Computed values

According to r²SCAN, Ba2CeF8 (C2/m) has an average volume per atom of 16 Å3/atom. At the r²SCAN+rVV10 level, C8H7ClO2Ru (P-1) (under 2 GPa) shows an average volume per atom of 10 Å3/atom. At the HSE06 level, CCr2PtW (P4/mmm) (biaxially strained by +0.5% in the (001) plane) shows an average volume per atom of 13 Å3/atom. According to r²SCAN, CoCrGaV (F-43m) has an average volume per atom of 12 Å3/atom.